Calculated properties

We ran r²SCAN on La<sub>3</sub>Rh<sub>2</sub>Au<sub>4</sub> (C2/m) and found that its field gradient Vzz (Rh) is 14.0 ×10²¹ V/m² and its field gradient's asymmetry (Rh) is 0.18.
When RbSi<sub>3</sub>As<sub>3</sub> (Pbam) is calculated with r2SCAN+rVV10 shifted to the HSE06 gap, the refractive index at long wavelengths is 2.85, the electronic permittivity is 8.11, the refractive index at 589 nm is 3.24, the birefringence at long wavelengths is 0.293, the birefringence at 589 nm is 0.410 and the onset of direct absorption at 1 per μm is 2.02 eV.
When P63/mmc Tl(0001) on Pnma LaGaO3(110) is calculated with r2SCAN+rVV10 (remark: this method failed a lab check: work of separation), the work of separation is 0.47 J/m².
We ran r2SCAN with spin–orbit coupling on elpasolite cesium silver indium chloride and found that its undoped Seebeck coefficient (900 K) is -400 μV/K.
When YPdAuZn (R3m) is calculated with r²SCAN, the plasma frequency is 5.78 eV, the rms Fermi velocity is 6.92 ×10⁵ m/s, the resistivity times mean free path is 11.3 ×10⁻¹⁶ Ω m², the lowest plasma frequency is 3.97 eV, the highest plasma frequency is 6.50 eV and the resistivity times mean free path along best axis is 9.32 ×10⁻¹⁶ Ω m².
We ran r2SCAN+U on MnFe<sub>2</sub>(PO<sub>4</sub>)<sub>3</sub> (C2/c) and found that its hole mass (at 2° from c) is 3.1 m_e, its hole mass (at 2° from the normal to the bc plane) is 4.3 m_e and its hole mass (along b) is 10 m_e.
We ran r²SCAN on a neutral Ag vacancy (V<sub>Ag</sub>) in Ag<sub>2</sub>CdSiSeS<sub>3</sub> (Cm) (Ag-rich) and found that its formation energy is 0.7 eV.
We ran GGA-PBEsol on N on the O site (N<sub>O</sub>) (site 4 of 7) in Mg<sub>4</sub>Zn<sub>3</sub>O<sub>7</sub> (Imm2) (7.14% N) and found that its net spin moment of the cell is 1 μB and its largest spin moment on one atom is 0.390 μB.
We ran r²SCAN on UCoP<sub>2</sub> (P4/nmm) and found that its states at the Fermi level is 0.60 per eV per atom.
When In3GaTe2S2 (Pm) is calculated with r2SCAN+D3(BJ), the shear modulus (Hill average) is 13.94 GPa, the Young's modulus (Hill average) is 35.62 GPa, the energy of mixing from Ga2TeS and In2TeS in the R3m structure is 36.35 meV/atom and the Poisson's ratio (Hill average) is 0.278.
When Si (100) covered by YNi is calculated with r2SCAN with HSE06 band edges (remark: this method failed its lab check), the electron barrier is 0.26 eV and the hole barrier is 0.86 eV.
We ran r²SCAN on TaRu<sub>3</sub> (I4/mmm) and found that its vibrational free energy (50 K) is 28 meV/atom, its vibrational free energy (100 K) is 24 meV/atom, its vibrational free energy (200 K) is 5 meV/atom, its vibrational free energy (298 K) is -26 meV/atom, its vibrational free energy (600 K) is -163 meV/atom and its vibrational free energy (1000 K) is -405 meV/atom.
We ran r2SCAN+rVV10 on PtTaNbTe6 (Cm) and found that its lattice constant a is 13.73 Å, its lattice constant b is 3.586 Å, its lattice constant c is 11.27 Å, its density is 8.317 g/cm³, its mean distance to the nearest neighbour is 2.713 Å and its β of the conventional cell is 117.3 °.
We ran HSE06+BSE on elpasolite Cs<sub>2</sub>NaYbCl<sub>6</sub> and found that its binding energy of the lowest direct exciton is 1.629 eV, its energy of the lowest bright exciton is 5.607 eV and its refractive index at 589 nm with excitons is 1.817.
We ran r²SCAN on Mn<sub>3</sub>Fe<sub>2</sub> (P4<sub>1</sub>32) and found that its magnetic moment is 1.5 μB/atom.
We ran HSE on KLiSO<sub>4</sub> (F-43m) and found that its computed band gap is 6.6 eV.